Computed values

compound	space group	system	experimental value	theory	result
TmCrB4	Pbam	-	-	r²SCAN	convex hull distance ΔE_hull 0.0 meV atom⁻¹; D(E_F) 0.03 per eV per atom; unenhanced Sommerfeld coefficient γ 0.48 mJ/(mol K²); D_calc 7.66 g/cm^3; total magnetic moment μ_tot excluding 4f electrons 0.00 μB per formula unit
In3BP4	P-4m2	-	-	r²SCAN	lowest zone-center optical phonon frequency (negative if imaginary) 53.27 cm⁻¹; α_V/3 (300 K) 6.641 ppm/°C; heat-capacity-weighted average of the mode Grüneisen parameters at 300 K 0.951; C_p at 300 K 175.44 J/(mol K); standard entropy at 298.15 K 222.72 J/(mol K)
Pb2SnSe3	P-3m1	-	-	PBEsol	lowest zone-center optical phonon frequency (negative if imaginary) 44.40 cm⁻¹; α_V/3 (300 K) 19.64 ppm/°C; in-plane (⊥ c) coefficient of linear thermal expansion at 300 K 20.64 ppm/°C; linear thermal expansion coefficient parallel to the c axis at 300 K 17.65 ppm/°C; heat-capacity-weighted average of the mode Grüneisen parameters at 300 K 2.173; C_p at 300 K 152.94 J/(mol K)
Y3GaTe2	C2/m	-	-	r2SCAN, harmonic, at constant volume	C_V(298 K) from r2SCAN harmonic phonons 144.6 J/(mol K)
HfPdFeGa	I-4m2	-	-	PBEsol+DMFT	electronic specific-heat coefficient γ 20.772 mJ/(mol K²)
RhCu6	R-3m	-	-	r²SCAN	convex hull distance ΔE_hull 38 meV atom⁻¹; cohesive energy E_c 4.08 eV atom⁻¹; D(E_F) 0.31 per eV per atom; unenhanced Sommerfeld coefficient γ 5.18 mJ/(mol K²); D_calc 9.67 g/cm^3
PdSi (palladium monosilicide)	P4/nmm	-	PdSi (Pnma): linear thermal expansion coefficient 16 10⁻⁶/K	r²SCAN	lowest zone-center optical phonon frequency (negative if imaginary) 133.3 cm⁻¹; α_V/3 (300 K) 11.83 ppm/°C; in-plane (⊥ c) coefficient of linear thermal expansion at 300 K 11.82 ppm/°C; linear thermal expansion coefficient parallel to the c axis at 300 K 11.86 ppm/°C; heat-capacity-weighted average of the mode Grüneisen parameters at 300 K 2.127; C_p at 300 K 47.08 J/(mol K)
V6NiGe	Pm-3	-	-	r²SCAN	convex hull distance ΔE_hull 32 meV atom⁻¹; cohesive energy E_c 4.82 eV atom⁻¹; D(E_F) 1.00 per eV per atom; unenhanced Sommerfeld coefficient γ 18.88 mJ/(mol K²); D_calc 7.03 g/cm^3
TiCoCuAl	Pmmm	-	-	PBEsol	lowest zone-center optical phonon frequency (negative if imaginary) 100.6 cm⁻¹; α_V/3 (300 K) 11.38 ppm/°C; heat-capacity-weighted average of the mode Grüneisen parameters at 300 K 1.860; C_p at 300 K 95.12 J/(mol K); standard entropy at 298.15 K 116.76 J/(mol K)
Hf2Ni2Zn3	C2/m	-	-	r²SCAN	convex hull distance ΔE_hull 0.0 meV atom⁻¹; cohesive energy E_c 4.17 eV atom⁻¹; D(E_F) 0.52 per eV per atom; unenhanced Sommerfeld coefficient γ 8.54 mJ/(mol K²); D_calc 10.69 g/cm^3; E_form (SOC) -0.397 eV atom⁻¹
Ti2Bi	I4/mmm	-	-	r²SCAN	V(300 K) 21.72 Å³ per atom; mass density at 300 K 7.76 g/cm^3; static bulk modulus 73 GPa; bulk modulus at 0 K 72 GPa; bulk modulus at 300 K 70 GPa; constant-pressure heat capacity at 300 K 72.9 J/(mol K)
FeIr3	Pm-3m	-	-	r²SCAN	vibrational entropy S_vib at T = 50 K 12.8 J/(mol K); vibrational entropy S_vib at T = 100 K 48.0 J/(mol K); vibrational entropy S_vib at T = 200 K 104.4 J/(mol K); vibrational entropy S_vib at T = 298 K 141.6 J/(mol K); vibrational entropy S_vib at T = 600 K 209.6 J/(mol K); vibrational entropy S_vib at T = 1000 K 260.4 J/(mol K)
Hf4FeCuP2	Pm	+1% uniaxial strain along [001]	-	PBEsol+DMFT	electronic specific-heat coefficient γ 13.672 mJ/(mol K²)
Ta6Cr3Fe3C2	Imm2	-	-	r²SCAN	convex hull distance ΔE_hull 81 meV atom⁻¹; cohesive energy E_c 6.49 eV atom⁻¹; D(E_F) 0.37 per eV per atom; unenhanced Sommerfeld coefficient γ 12.2 mJ/(mol K²); D_calc 12.75 g/cm^3; E_form (SOC) -0.257 eV atom⁻¹
CsCuMn2I8	P-3	-	-	r2SCAN+U+rVV10	convex hull distance ΔE_hull 96 meV atom⁻¹; D(E_F) 0.36 per eV per atom; unenhanced Sommerfeld coefficient γ 10.3 mJ/(mol K²); D_calc 4.95 g/cm^3; E_form (SOC) -0.683 eV atom⁻¹
Rh2Ge	P63/mmc	-	Rh2Ge (Pnma): density 11.2 g/cm³ (theoretical)	r²SCAN	convex hull distance ΔE_hull 105 meV atom⁻¹; cohesive energy E_c 5.28 eV atom⁻¹; D(E_F) 0.68 per eV per atom; unenhanced Sommerfeld coefficient γ 4.83 mJ/(mol K²); D_calc 11.05 g/cm^3
InGa5	Immm	-	-	r²SCAN	convex hull distance ΔE_hull 95 meV atom⁻¹; cohesive energy E_c 2.67 eV atom⁻¹; D(E_F) 0.31 per eV per atom; unenhanced Sommerfeld coefficient γ 4.38 mJ/(mol K²); D_calc 6.34 g/cm^3
Pd3Au2Zn2	C2/m	-	-	r²SCAN	convex hull distance ΔE_hull 63 meV atom⁻¹; cohesive energy E_c 3.50 eV atom⁻¹; D(E_F) 0.35 per eV per atom; unenhanced Sommerfeld coefficient γ 5.81 mJ/(mol K²); D_calc 13.09 g/cm^3; E_form (SOC) -0.345 eV atom⁻¹
ordered YRu2GeAs0.5P0.5	Amm2	-	-	PBEsol+DMFT	electronic specific-heat coefficient γ 3.945 mJ/(mol K²)
GaNbSbO5	P-1	-	-	PET-MAD, harmonic, on a structure that the potential relaxed and DFT didn't	MLIP ratio of the top to the bottom of the first phonon gap (1 if gapless) 1; MLIP zero-point energy E_ZPE 64.6 meV atom⁻¹; vibrational entropy at 298 K by a learned potential 165.6 J/(mol K)
Ca2Ir3Zn	R-3m	-	-	r²SCAN	convex hull distance ΔE_hull 76 meV atom⁻¹; cohesive energy E_c 5.00 eV atom⁻¹; D(E_F) 0.65 per eV per atom; unenhanced Sommerfeld coefficient γ 9.18 mJ/(mol K²); D_calc 11.26 g/cm^3; E_form (SOC) -0.503 eV atom⁻¹
Er5Sb3	P63/mcm	-	-	r2SCAN+rVV10	vibrational entropy S_vib at T = 50 K 52.8 J/(mol K); vibrational entropy S_vib at T = 100 K 145.6 J/(mol K); vibrational entropy S_vib at T = 200 K 268.8 J/(mol K); vibrational entropy S_vib at T = 298 K 345.6 J/(mol K); vibrational entropy S_vib at T = 600 K 483.2 J/(mol K); vibrational entropy S_vib at T = 1000 K 584.8 J/(mol K)
ScMnPd2	Fm-3m	-	-	r²SCAN	convex hull distance ΔE_hull 14 meV atom⁻¹; cohesive energy E_c 4.58 eV atom⁻¹; D(E_F) 0.53 per eV per atom; unenhanced Sommerfeld coefficient γ 5.04 mJ/(mol K²); D_calc 7.91 g/cm^3
MoTe2 (molybdenum ditelluride)	P21/m	-	-	PBEsol+DMFT	electronic specific-heat coefficient γ 2.529 mJ/(mol K²)
NiAuTe4	P2/m	-	-	PBEsol+DMFT	electronic specific-heat coefficient γ 9.324 mJ/(mol K²)
CrIr4	I4/m	-	-	PBEsol+DMFT	electronic specific-heat coefficient γ 13.930 mJ/(mol K²)
La2Cu2Ga	Cmmm	-	-	r²SCAN	convex hull distance ΔE_hull 42 meV atom⁻¹; cohesive energy E_c 4.05 eV atom⁻¹; D(E_F) 0.67 per eV per atom; unenhanced Sommerfeld coefficient γ 7.95 mJ/(mol K²); D_calc 6.97 g/cm^3
ZnBr2	I41/acd	-	heat capacity 65.69 J/(mol K) (298 K)	r2SCAN+rVV10	constant-volume heat capacity (Cv, 50 K) 35.4 J/(mol K); constant-volume heat capacity (Cv, 100 K) 55.8 J/(mol K); constant-volume heat capacity (Cv, 200 K) 68.7 J/(mol K); constant-volume heat capacity (Cv, 298 K) 72.0 J/(mol K); constant-volume heat capacity (Cv, 600 K) 74.1 J/(mol K); constant-volume heat capacity (Cv, 1000 K) 74.7 J/(mol K)
ScNbC2	P63/mmc	(11-20) surface, slab thickness = 4.8 Å	-	PBEsol+DMFT	electronic specific-heat coefficient γ 5.288 mJ/(mol K²)
W3Rh2Ir3	Immm	-	-	r²SCAN	convex hull distance ΔE_hull 58 meV atom⁻¹; cohesive energy E_c 7.27 eV atom⁻¹; D(E_F) 0.55 per eV per atom; unenhanced Sommerfeld coefficient γ 10.40 mJ/(mol K²); D_calc 18.98 g/cm^3; E_form (SOC) -0.246 eV atom⁻¹
Mg4NiPt15	P4/mmm	-	-	r²SCAN	convex hull distance ΔE_hull 4 meV atom⁻¹; cohesive energy E_c 5.35 eV atom⁻¹; D(E_F) 0.90 per eV per atom; unenhanced Sommerfeld coefficient γ 42.4 mJ/(mol K²); D_calc 17.09 g/cm^3; E_form (SOC) -0.493 eV atom⁻¹
MnNi6Sn	P-6m2	-	-	r²SCAN	convex hull distance ΔE_hull 58 meV atom⁻¹; cohesive energy E_c 4.41 eV atom⁻¹; D(E_F) 0.84 per eV per atom; unenhanced Sommerfeld coefficient γ 15.84 mJ/(mol K²); D_calc 9.10 g/cm^3; E_form (SOC) -0.110 eV atom⁻¹